- AlVRh2 (I4/mmm): r2SCAN color coordinate L* 80, a* (CIELAB colour) -2, CIELAB b* 1, CIELAB chroma C* 2